Compound; Functional; Remark; Valence offset (film less substrate) [eV]; Conduction offset (film less substrate) [eV]
Ge(110) (Fd-3m)/InGaP2(100) (P-4m2) [zincblende (110)] heterointerface, lattice match 3; DFT-HSE06; this method missed its lab check; 0.92; -0.16
MoS2(0001) (P6_3/mmc)/Cu2CdSnTe4(103) (I-42m) heterointerface; r2SCAN+rVV10 with HSE06 band edges; -; -0.890; 0.0439
Pn-3m SiC2N4(100) on Fm-3m BaS(100); r2SCAN+rVV10 with HSE06 band edges; -; -0.83; 1.67
R-3m LaCuO2(11-20) on Cmcm KCuO2(010), fit 2; r2SCAN+rVV10 with HSE06 band edges; -; 1.54; 2.41